trigonal Al2Co in P-3m1 / EAM (force field) (remark: doubtful: it relaxed to a cell whose proportions differ from the given one's by over 8%) / unit-cell volume (3 atoms): 43.85 Å³ / volume per atom: 14.62 Å³
triclinic SnZr3Se6Te2 in P1 / rev-vdW-DF2 / unit-cell volume: 333.9 Å³ / number of atoms in the cell: 12
ferrous orthosilicate olivine / rVV10 / unit cell volume (Z = 4): 308.8 Å³ / volume per atom: 11.03 Å³
rhombohedral ordered PbS0.6Te0.4 in R-3m / DFT-PBEsol / cell volume (hexagonal axes): 856.7 Å³ / number of atoms in the cell: 30 / volume per atom: 28.56 Å³
rock-salt TiN in Fm-3m / DFT-PBE / cell volume V (Z = 4): 76.88 Å³ / volume per atom: 9.610 Å³
CaAg4Si2 in Cmmm / DFT (r2SCAN) / volume of the unit cell (Z = 2): 259.8 Å³
orthorhombic BeRbCl3 in Cmc2_1 / PET-OMAD-S (machine-learned potential) / cell volume: 542.2 Å³ / number of formula units Z: 4
orthorhombic chromium monoboride / BLYP / unit cell volume: 68.96 Å³ / number of formula units Z: 4 / volume per atom: 8.620 Å³
monoclinic In5Pd2Sc4 in P2/m / DFT (r2SCAN) / cell volume: 234.7 Å³ / number of atoms in the cell: 11
tetragonal La2Cd2Sb2N in I4/mmm / DFT (LDA) / cell volume: 341.1 Å³ / number of atoms in the cell: 14 / volume per atom: 24.37 Å³
orthorhombic MoTa4Zr in Amm2 / DFT-PBEsol / volume of the unit cell: 213.5 Å³ / number of formula units Z: 2
hexagonal Y2Lu3Ge3 in P6_3/mcm / DFT (r2SCAN) / cell volume (16 atoms): 381.6 Å³
monoclinic Zn5SrSe6 in C2/m / hybrid DFT (HSE06) / conventional cell volume (24 atoms): 520.4 Å³ / volume per atom: 21.68 Å³
monoclinic Cu3Ag2 in C2/m / hybrid DFT (HSE06) / unit cell volume: 145.1 Å³ / number of formula units Z: 2
tetragonal Pt2Sb in I4/mcm / DFT (r2SCAN) / unit cell volume: 226.9 Å³ / number of formula units Z: 4
PbCdSeTe in R3m / DFT-PBEsol / volume of the unit cell (hexagonal axes, Z = 3): 330.7 Å³ / volume per atom: 27.55 Å³
Pt6InGe in I-42m / hybrid DFT (HSE06) / volume of the unit cell (Z = 2): 250.5 Å³
Cu2WO6 in P21 / DFT (r2SCAN) / volume of the unit cell: 405.0 Å³ / number of formula units Z: 4
trigonal Nb2Ta2CN in P-3m1 / DFT-PBEsol / unit cell volume: 81.08 Å³ / number of atoms in the cell: 6
monoclinic Ni3Ge4 in C2/m / DFT (r2SCAN) / unit cell volume: 196.6 Å³ / number of atoms in the cell: 14 / volume per atom: 14.04 Å³
AgBaF3 in Pm-3m / DFT-PBE / cell volume V (5 atoms): 95.58 Å³
tetragonal Ga2PdCaSi in I4mm / PET-OMat-S (machine-learned potential) / unit cell volume: 191.3 Å³ / number of atoms in the cell: 10
tetragonal Al2Ag2NiRhTi2 in P4mm / PET-OMat-S (machine-learned potential) / volume of the unit cell (Z = 1): 123.0 Å³ / volume per atom: 15.38 Å³
trigonal Cd5CoO6 in P3m1 / DFT-PBEsol / cell volume V (12 atoms): 185.0 Å³
cubic CoCaNaH6 in F-43m / PET-OMat-S+D3(BJ) (machine-learned potential) / cell volume: 323.7 Å³ / number of atoms in the cell: 36 / volume per atom: 8.992 Å³
PtCu5 in P4/mmm / DFT-PBEsol / conventional cell volume: 72.04 Å³ / number of atoms in the cell: 6
tetragonal LiIr4Ca2Si3 in P-4m2 / SevenNet-l3i5 (machine-learned potential) / conventional cell volume: 170.0 Å³ / number of atoms in the cell: 10
Ca4N2BrI in R-3m / hybrid DFT (HSE06) / cell volume (hexagonal axes, 24 atoms): 520.2 Å³
alpha-zirconium diiodide / HSE06+D3 / unit-cell volume (12 atoms): 388.8 Å³
trigonal Bi2VLu in P-3m1 / r2SCAN+rVV10 / cell volume: 2040 Å³ / number of atoms in the cell: 76
trigonal CrZrSb2 in P-3m1 / DFT-PBEsol (remark: not the ground state) / cell volume V (Z = 1): 87.71 Å³ / volume per atom: 21.93 Å³
CoNiSi2 in Pmn21 / optB88-vdW / volume of the unit cell (8 atoms): 97.69 Å³ / volume per atom: 12.21 Å³